Calculated properties

NiBr2Cl2 in P-3m1 was studied in r²SCAN+rVV10, where its unit-cell volume equals 120.2 Å³ and its number of atoms in the cell equals 5.